r2SCAN predicts that F6Fr2LuTl in Fm-3m, No. 225 has an average Fr Bader charge of 0.93 e, an average Tl Bader charge of 0.87 e, an average Lu Bader charge of 2.32 e and an average F Bader charge of -0.84 e.